Within r²SCAN+rVV10 and r²SCAN, PbSe2 (Pa-3) is found to have a hole Frohlich coupling of 0.689, a hole polaron binding of 11 meV, a hole polaron mass of 0.26 m_e and a mean longitudinal polar phonon of 15 meV.
YWN3 (R3c) was studied in r2SCAN, where its hole Frohlich coupling equals 1.20, its hole polaron binding equals 90 meV and its mean longitudinal polar phonon equals 74 meV.
Within r2SCAN, BaLa4Si3O13 (P63, No. 173) is found to have a hole Frohlich coupling of 8.07 and a mean longitudinal polar phonon of 45 meV.
ordered W0.75Mo0.25Se0.5S1.5 (P3m1, No. 156) was studied in r²SCAN+rVV10 and r²SCAN, where its hole Frohlich coupling equals 0.010, its hole polaron binding equals 0.35 meV and its hole polaron mass equals 0.75 m_e.
Sc3AlO6 (Cmc21) was studied in r2SCAN, where its hole Frohlich coupling equals 4.60, its hole polaron binding equals 393 meV and its mean longitudinal polar phonon equals 80 meV.